Computed values

Q: What does r2SCANh give for HfW2O8 (C2/c)?
A: The cell volume V is 571.6 Å³ and the number of formula units Z is 4.

Q: What does r2SCAN give for Y3Au4Si4 (Immm)?
A: The cell volume V is 418.7 Å³, the number of atoms in the cell is 22 and the volume per atom is 19.03 Å³.

Q: What does r2SCAN+U give for MnSnVF6 (P-31c)?
A: The cell volume V is 267.5 Å³, the number of atoms in the cell is 18 and the volume per atom is 14.86 Å³.

Q: What does PET-MAD-S 1.6 (machine-learned potential) give for Zn2SnSe4 (P-42m)?
A: The cell volume V is 179.4 Å³ and the number of atoms in the cell is 7.

Task: estimate the PBE result for Hf9Re4Fe (P6_3/mmc).
Answer: cell volume V 536.8 Å³ and number of atoms in the cell 28

Q: What does PET-OMat-S (machine-learned potential) give for Rb2MoWBr12 (R-3m)?
A: The cell volume V (hexagonal axes) is 1743 Å³ and the number of formula units Z is 3.

Task: estimate the PBE result for MgCuP (P-62m).
Answer: cell volume V (9 atoms) 134.1 Å³

Task: estimate the r2SCAN result for MgCoGe (P4/nmm).
Answer: cell volume V 90.96 Å³ and number of atoms in the cell 6

Q: What does r2SCAN give for Sr3Cu4Si4 (Immm)?
A: The cell volume V is 438.7 Å³ and the number of atoms in the cell is 22.

Task: estimate the PBEsol result for ordered RhAl0.625Ga0.375 (P1).
Answer: cell volume V (16 atoms) 219.4 Å³ and volume per atom 13.71 Å³

Task: estimate the PBEsol result for Sn2Ge3SSe4 (Cm).
Answer: cell volume V 466.9 Å³ and number of formula units Z 2

Q: What does r2SCAN+D4 give for CsHS (P2_1/m)?
A: The cell volume V is 183.2 Å³ and the number of formula units Z is 2.

Q: What does r2SCAN+D3(BJ) give for Cu2WCl6 (R3)?
A: The cell volume V (hexagonal axes) is 578.1 Å³ and the number of formula units Z is 3.

Q: What does PET-OMAD-S (machine-learned potential) give for ordered Si0.5Ge2.5P4 (Pm)?
A: The cell volume V (14 atoms) is 308.7 Å³.

Task: estimate the MACE-MPA-0 (machine-learned potential) result for Ru2RhNiAl4 (P4mm).
Answer: cell volume V (Z = 1) 105.8 Å³

Task: estimate the OFR2 result for NbS (P-6m2).
Answer: cell volume V (Z = 1) 30.83 Å³

Task: estimate the SevenNet-0 (machine-learned potential) result for CsZnBiBr6 (P312).
Answer: cell volume V 369.8 Å³ and number of atoms in the cell 9

Task: estimate the PBEsol result for Ir4Ni (C2/m).
Answer: cell volume V 134.3 Å³ and number of atoms in the cell 10

Task: estimate the r2SCAN result for tetragonal perovskite TiSnO3 (P4mm).
Answer: cell volume V (5 atoms) 66.30 Å³ and volume per atom 13.26 Å³

Task: estimate the LDA result for tetragonal Ta5Si3.
Answer: cell volume V (Z = 4) 489.9 Å³

Q: What does r2SCAN give for TlCuO (P2_1/m)?
A: The cell volume V (6 atoms) is 115.6 Å³.

Q: What does PBE give for MgZn2O3 (Cmc21)?
A: The cell volume V is 295.7 Å³ and the number of atoms in the cell is 24.

Q: What does HSE06 give for CsYS2 (P6_3/mmc)?
A: The cell volume V (8 atoms) is 231.9 Å³.

Q: What does HSE06 give for KBa2O6I (R-3)?
A: The cell volume V (hexagonal axes) is 489.7 Å³ and the number of formula units Z is 3.